First-principles data

hexagonal KClO3 in P-6, no. 174 was studied in r2SCAN meta-GGA, where its total magnetic moment equals 0.00 μB per formula unit.

Within PBE+U, orthorhombic EuHg2P4 in Fddd, no. 70 (remark: another spin order may be lower) is found to have a net moment per formula unit of 7.24 μB.

Within r2SCAN meta-GGA, tetragonal Cs2KOsO5F in P4mm, no. 99 is found to have a total spin moment of 0.00 μB/formula unit.

orthorhombic Be3GeS5 in C222_1, no. 20 was studied in r2SCAN meta-GGA, where its magnetic moment equals 0.00 μB/formula unit.